With r2SCAN+rVV10, we obtain for Mn₂Pd₅Sn (#55) a largest atomic moment of 4.22 μB, a magnetisation of 0.00 T, a size of the spin polarisation at Fermi level of 0.00 % and a lead of parallel spins over the best other order of -6 meV per magnetic atom.

With r²SCAN, we obtain for Na₃Sc₂PuS₆ (#12) an electron mass (at 7° from a) of 20 m_e and an electron mass (along b) of 21 m_e.

With r²SCAN, we obtain for TiN(111)/GaN(101̄0) interface with Te substituted for N (impurity sheet density 3.03×10¹⁴ cm⁻²) (remark: includes band bending; a lone dopant may differ; an idealized interface; this method failed its lab check on Si and Ge) a shift of the electron barrier (doped less clean) of -0.40 eV.

Calculations on YNi4In6 (I-42m) with r²SCAN yield a resistivity times mean free path along worst axis of 39.2 ×10⁻¹⁶ Ω m².

With HSE, we obtain for C₁₃H₉Cl₂N₅O₂S (#2) a theoretical least direct gap of 4.56 eV and a theoretical band gap with spin-orbit coupling of 4.52 eV.

With HSE06 with spin–orbit coupling, we obtain for the GaAs₀.₃₇₅Sb₀.₆₂₅/In₀.₅Al₀.₃₁₂₅Ga₀.₁₈₇₅As heterojunction (substrate: InP(001)) an electron barrier from the first layer into the second of -0.238 eV, a hole barrier from the first layer into the second of 0.704 eV, a theoretical first layer's gap of 0.648 eV and a theoretical second layer's gap of 1.114 eV.

With GGA-PBEsol, we obtain for Ta₄SiC₂As (#187) (remark: without LO-TO splitting) a highest zone-center phonon of 647 cm-1.

With Boltzmann equation in r2SCAN+U, we obtain for ZnCoFe₄O₈ (#216) a mean width of the phonons, as a share of their frequency, in r2SCAN+U at 300 K of 1.7 %.